Formula & Space group & Method & Result \\
\hline
B$_{4}$ScU & P6/mmm, no. 191 & PBEsol, harmonic & maximum lattice vibrational frequency at the PBEsol level 845 cm^-1; most negative imaginary-mode wavenumber calculated with the PBEsol functional (0 if none) 0 cm^-1; lowest Γ-point optical phonon frequency (PBEsol, negative if imaginary) 195 cm^-1 \\
Li3DySb2 & P-3m1 & PBEsol, harmonic & maximum lattice vibrational frequency at the PBEsol level 416 cm^-1; most negative imaginary-mode wavenumber calculated with the PBEsol functional (0 if none) 0 cm^-1; lowest Γ-point optical phonon frequency (PBEsol, negative if imaginary) 96 cm^-1; PBEsol antimony phonon band center 106 cm^-1; DFT-PBEsol per-axis ⟨u²⟩^(1/2) of Sb at T = 298 K 0.091 angstrom; DFT-PBEsol per-axis ⟨u²⟩^(1/2) of Sb at T = 0 K 0.0387 angstrom \\